HSE06 + spin-orbit coupling run on AsCa4NSe (I4mm), holes finished: maximum power factor divided by relaxation time at room temperature with a Seebeck coefficient magnitude of at least 100 μV/K = 4.8 ×10¹⁰ W/(m K² s)